DFT results

HoRuGe(101) slab [No. 62]; RPBE (remark: on (101), C next to Ho and Ru, H to Ru); dissociative adsorption barrier of gas-phase CH4 (RPBE) 0.788 eV; DFT-RPBE transition state energy for dissociative chemisorption of CH4 0.79 eV